Calculated properties

| formula | space group | method | bulk modulus [GPa] |
|---|---|---|---|
| Sr2LaY2Se4I2 | R-3m | r²SCAN+rVV10 | 36 |